Simulation summary

When trigonal Au2 In1 Sc1 Sn1 Th1 (space group P3m1) is calculated with r2SCAN, the net magnetic moment is 0.00 μB per formula unit.